Compound	Symmetry	Method	Remark	Result
CoAu4Ni2Cu	P4mm	GGA-PBEsol	-	unit cell volume (8 atoms) 110.8 Å³
KCu3V4O12	R-3	PBE+U	-	cell volume V (hexagonal axes) 609.0 Å³; number of atoms in the cell 60
Pd2Cd5In	P3m1	r²SCAN	-	unit cell volume (Z = 1) 161.3 Å³
RaPbF6	R-3m	r²SCAN	-	unit cell volume (hexagonal axes, 24 atoms) 400.6 Å³; volume per atom 16.69 Å³
ScAl2BP4	Imm2	r²SCAN	-	cell volume (Z = 2) 307.7 Å³
nickel(II) orthosilicate (Ni2SiO4)	Fd-3m	vdW-DF	-	cell volume V 553.5 Å³; number of formula units Z 8
VSeTe	P-6m2	rev-vdW-DF2	-	conventional cell volume 134.1 Å³; number of formula units Z 2; volume per atom 22.36 Å³
Al4Te2SeS	P3m1	PET-OMAD-S+D3(BJ) (machine-learned potential)	-	volume of the conventional unit cell 202.6 Å³; number of atoms in the cell 8; volume per atom 25.33 Å³
Co2InAg3Al4	Amm2	GGA-PBEsol	-	conventional cell volume 296.2 Å³; number of formula units Z 2
LiCaGe3	P-3m1	GGA-PBEsol	-	conventional cell volume 208.2 Å³; number of formula units Z 2; volume per atom 20.82 Å³
InGa2N2Sb	Imm2	MACE-MPA-0 (machine-learned potential)	-	unit cell volume (12 atoms) 209.1 Å³; volume per atom 17.43 Å³
CoNiCu3Al5	P4mm	HSE	-	unit-cell volume (10 atoms) 125.7 Å³; volume per atom 12.57 Å³
Hf2ZrTiO8	I-42m	GGA-PBEsol	-	conventional cell volume 258.0 Å³; number of formula units Z 2
Au3Ag	I4/mmm	SevenNet-0 (machine-learned potential)	-	volume of the unit cell (Z = 2) 144.8 Å³
Mg4Pd7Si6	Im-3m	r²SCAN	-	cell volume (34 atoms) 521.6 Å³
RaSrCu2O4	P4/mmm	r²SCAN	-	unit-cell volume (8 atoms) 116.5 Å³
zirconyl oxalate (ZrO(C2O4))	Cccm	r²SCAN+rVV10	-	volume of the conventional unit cell (64 atoms) 927.4 Å³
Al3GaGe4Se4	R-3m	HSE06+D3	-	conventional cell volume (hexagonal axes, 72 atoms) 1799 Å³
niobium phosphide (NbP)	I4_1md	CHGNet 0.3.0 (machine-learned potential)	-	unit-cell volume (8 atoms) 129.3 Å³
Hf2FeAu	P4/mmm	r²SCAN	-	volume of the unit cell 70.88 Å³; number of formula units Z 1
BaCr2O6	Cmcm	r²SCANh	-	conventional cell volume 513.7 Å³; number of atoms in the cell 36; volume per atom 14.27 Å³
rutile molybdenum dioxide	-	r²SCAN	-	volume of the conventional unit cell (6 atoms) 68.49 Å³; volume per atom 11.41 Å³
RhPdGa	I4mm	r²SCAN	-	volume of the conventional unit cell (6 atoms) 84.73 Å³
Y2MnAlC	P4/mmm	r²SCAN	-	cell volume (5 atoms) 97.00 Å³
Cr2GeC MAX phase	P63/mmc	GGA-PBE	-	cell volume V (8 atoms) 90.24 Å³
Sb2AuTe4	P3m1	DFT-LDA	-	volume of the conventional unit cell (Z = 1) 212.1 Å³; volume per atom 30.30 Å³
In14CrGe6S28	P-1	r²SCANh	-	unit cell volume 1102 Å³; number of formula units Z 1
zinc orthovanadate (Zn3V2O8)	P-1	r²SCAN	-	cell volume V (13 atoms) 159.9 Å³; volume per atom 12.30 Å³
δ-titanium mononitride	-	AM05	-	volume of the unit cell (8 atoms) 74.00 Å³
Cu3Sc2InO6	C2/m	GGA-PBEsol	doubtful: it relaxed to a cell whose proportions differ from the given one's by over 8%	cell volume (Z = 2) 312.0 Å³
C15 LuFe2	Fd-3m	HSE06+D3	-	unit cell volume 391.2 Å³; number of atoms in the cell 24
antifluorite lithia	-	r²SCAN+rVV10	-	cell volume V (12 atoms) 94.92 Å³